Calculated properties

Formula & Symmetry & Theory & Remark & Result \\
\hline
Al5Ga3PAs7 & Pm & HSE06 hybrid DFT & - & volume of the unit cell 360.6 Å³; number of atoms in the cell 16; volume per atom 22.53 Å³ \\
GaBAsSb & Cc & HSE06 hybrid DFT & - & unit-cell volume (16 atoms) 321.3 Å³ \\
NiAg3In2 & Pm & PET-OMat-S (machine-learned potential) & - & unit cell volume 108.1 Å³; number of formula units Z 1; volume per atom 18.02 Å³ \\
CsGdS2 (cesium gadolinium sulfide) & R-3m & HSE06 hybrid DFT & - & unit cell volume (hexagonal axes) 358.5 Å³; number of formula units Z 3 \\
MgAuSb (magnesium gold antimonide) & F-43m & DFT (PBEsol) & - & cell volume 269.0 Å³; number of formula units Z 4; volume per atom 22.41 Å³ \\
Na2MnSnSe4 (sodium manganese tin selenide) & I-4 & DFT-LDA & - & cell volume V 426.5 Å³; number of formula units Z 2 \\
YNiH3 & Cmcm & r2SCAN meta-GGA & - & unit cell volume (20 atoms) 186.0 Å³; volume per atom 9.300 Å³ \\
matlockite-type GdOCl & - & r2SCAN+rVV10 & - & cell volume V (6 atoms) 103.0 Å³ \\
In7PAs4Sb2 & R3m & DFT (PBEsol) & - & volume of the unit cell (hexagonal axes) 1241 Å³; number of formula units Z 3; volume per atom 29.55 Å³ \\
LiRh2As (lithium rhodium arsenide) & Fm-3m & optB88-vdW & - & unit-cell volume (16 atoms) 210.2 Å³; volume per atom 13.14 Å³ \\
Zr3Pd3PtAs4 (zirconium palladium platinum arsenide) & Cm & PET-MAD-S 1.6 (machine-learned potential) & - & volume of the conventional unit cell (Z = 2) 439.3 Å³ \\
PtNi3 intermetallic & Cmmm & DFT-LDA & - & conventional cell volume (Z = 2) 91.62 Å³; volume per atom 11.45 Å³ \\
Sn3Se2 (tin selenide) & P2_1/m & MACE-MPA-0 (machine-learned potential) & doubtful: it relaxed to a cell whose proportions differ from the given one's by over 8% & unit-cell volume (10 atoms) 300.8 Å³ \\
CaYRhPt intermetallic & F-43m & r2SCAN meta-GGA & - & conventional cell volume (16 atoms) 322.9 Å³ \\
Li2SiS3 & Cmc21 & HSE06 hybrid DFT & - & cell volume V 467.8 Å³; number of formula units Z 4 \\
K4Pu3SbTe8 & R-3m & r2SCAN+rVV10 & - & volume of the conventional unit cell (hexagonal axes, 48 atoms) 1740 Å³ \\
BaRuSbO6 & P312 & r2SCAN meta-GGA & - & cell volume (Z = 1) 139.2 Å³ \\
InGeSb2 & R-3m & DFT (PBEsol) & - & cell volume (hexagonal axes) 306.0 Å³; number of formula units Z 3 \\
ordered In0.25Ga0.75P & P-4m2 & PET-OMat-S (machine-learned potential) & - & cell volume 177.5 Å³; number of atoms in the cell 8 \\
Cu3Ga intermetallic & Pm-3m & r2SCAN meta-GGA & - & unit cell volume (Z = 1) 48.57 Å³ \\
CsSn & C2/c & r2SCAN meta-GGA & - & unit cell volume 1580 Å³; number of atoms in the cell 32 \\
MnCoGe (manganese cobalt germanide) & P6_3/mmc & DFT (PBEsol) & - & cell volume (6 atoms) 70.49 Å³ \\
calcite-type GaBO3 & - & r2SCAN meta-GGA & - & unit cell volume (hexagonal axes, 30 atoms) 258.0 Å³ \\
ramsdellite MnO2 & Pnma & DFT-LDA & not the ground state & unit cell volume 113.1 Å³; number of formula units Z 4 \\